PET-OMat-S (machine-learned potential) predicts that Cd2V2O7 [C2/m] has a unit cell volume of 327.5 Å³ and a number of formula units Z of 2. DFT-PBE predicts that AlCrTi [Imma, orthorhombic] has a unit cell volume (Z = 4) of 176.6 Å³. rigid-ion Morse (force field) gives alpha-quartz GeO2 a conventional cell volume (Z = 3) of 149.6 Å³ and a volume per atom of 16.62 Å³. PET-OMat-S (machine-learned potential) gives CoFeGa2Mn8 [P-1, triclinic] a volume of the conventional unit cell (Z = 1) of 142.7 Å³. SevenNet-l3i5 (machine-learned potential) gives B2NP [Pmc21, orthorhombic] a volume of the conventional unit cell of 66.93 Å³, a number of atoms in the cell of 8 and a volume per atom of 8.367 Å³. r2SCAN+SOC predicts that AlAu2 [Cmc21, orthorhombic] has a conventional cell volume of 203.7 Å³ and a number of formula units Z of 4. r2SCAN+D3(BJ) gives Cu2SnSiP4 [I-4] a unit cell volume of 304.0 Å³, a number of formula units Z of 2 and a volume per atom of 19.00 Å³. PET-OMAD-S (machine-learned potential) gives AgCu3O2 [Cmce, orthorhombic] a unit cell volume (Z = 4) of 331.6 Å³. DFT-PBEsol predicts that CdHg3Se6Zn2 [P1, triclinic] (remark: doubtful: two programs disagree under PBEsol) has a unit cell volume (Z = 1) of 316.3 Å³ and a volume per atom of 26.36 Å³. DFT (r2SCAN) predicts that Be3MnSe4 [I-42m, tetragonal] has a volume of the conventional unit cell (16 atoms) of 305.1 Å³. DFT (r2SCAN) gives Cr2O6V [P42/mnm, tetragonal] a volume of the unit cell of 172.3 Å³ and a number of formula units Z of 2. rev-vdW-DF2 gives GeS [R3m, rhombohedral] a volume of the conventional unit cell (hexagonal axes) of 122.7 Å³, a number of formula units Z of 3 and a volume per atom of 20.44 Å³. DFT-PBEsol predicts that Sr2RuNbO6 [P4/mmm] has a conventional cell volume of 124.2 Å³, a number of formula units Z of 1 and a volume per atom of 12.42 Å³. vdW-DF-cx gives Cl2Mg [P63/mmc, hexagonal] a volume of the unit cell of 159.5 Å³, a number of formula units Z of 2 and a volume per atom of 26.58 Å³. r2SCAN+U gives Ba4SrFeSb2O12 [Fmm2] a unit cell volume of 1184 Å³, a number of atoms in the cell of 80 and a volume per atom of 14.80 Å³. DFT (r2SCAN) predicts that B2FeIr4 [P-3m1, trigonal] has a unit-cell volume of 84.00 Å³ and a number of formula units Z of 1.